First-principles data

r2SCAN meta-GGA run on KIrBeH6 [P312] finished: field gradient Vzz (K) = -3.08 ×10²¹ V/m², field gradient's asymmetry (K) = 0.00, quadrupole coupling size (K) = 4.49 MHz, highest NQR line (K) = 2.25 MHz, field gradient Vzz (Be) = 0.64 ×10²¹ V/m², field gradient's asymmetry (Be) = 0.00
r2SCAN meta-GGA run on Cs4CI3 [Cmmm] finished: volume = 48.6 Å³/atom